Mo2V2S3Te5 in #156; r2SCAN+rVV10; unit cell volume (12 atoms): 270.0 Å³
Ag2O in P42/mnm; r²SCAN; unit cell volume: 94.54 Å³; number of formula units Z: 2
BaZn2As2 in #62; HSE06+D3; conventional cell volume (20 atoms): 441.2 Å³
Ba4GeP4 in P-43n; r2SCAN+rVV10; conventional cell volume: 2246 Å³; number of atoms in the cell: 72
SnGeSi in #156; optB88-vdW; unit cell volume: 160.5 Å³; number of atoms in the cell: 6; volume per atom: 26.75 Å³
Au2In2Sb in #164; HSE06; volume of the conventional unit cell: 120.8 Å³; number of formula units Z: 1; volume per atom: 24.16 Å³
InNbWN4 in Cm; r²SCAN; volume of the unit cell: 1051 Å³; number of atoms in the cell: 84
NiAgIn4 in #123; OFR2; conventional cell volume (Z = 1): 126.9 Å³
SrCaO4 in #12; GGA-PBEsol; volume of the unit cell: 163.4 Å³; number of formula units Z: 2
In4SnBi2Te in #8; r2SCAN+rVV10; cell volume: 464.3 Å³; number of formula units Z: 2; volume per atom: 29.02 Å³
V4CrRu3 in #47; r²SCAN; unit cell volume: 105.7 Å³; number of atoms in the cell: 8
TaFe4Hg in #216; r²SCAN; unit-cell volume: 330.6 Å³; number of formula units Z: 4; volume per atom: 13.78 Å³